* Br|Si3|H at +1% strain with 24×10¹² electrons per cm²: Quantum ESPRESSO (PBE, charged gate) Stark shift of the band gap 36 meV, gate bias voltage 1.65 V, capacitive equivalent thickness 1.40 nm